First-principles data

BaLa2Nb2O9 (space group I4/mmm), +1% uniaxial strain along [100], other dimensions held
functional: PET-MAD-S 1.6+D3(BJ) (machine-learned potential)
elastic strain energy: 1.250 meV atom⁻¹
uniaxial normal stress (compression negative): 2.842 GPa

ordered YSc0.5In0.5N2 (space group P4mm), (001)-plane biaxial strain: +2%, cell clamped out of plane
functional: PET-MAD-S 1.6 (machine-learned potential)
elastic strain energy: 12.05 meV atom⁻¹
mean in-plane normal stress in the tension-positive convention: 6.792 GPa

ScAlN2 (space group R-3m), -2.4% uniaxial strain along [11-20]
functional: SCAN+rVV10
elastic strain energy: 7.902 meV atom⁻¹
uniaxial normal stress (compression negative): -10.72 GPa

ordered Ge0.25Si0.75 (space group P-4m2), sheared by +1.5% between the [100] and [001] axes
functional: Tersoff (force field)
elastic strain energy: 1.002 meV atom⁻¹
shear stress: 1.049 GPa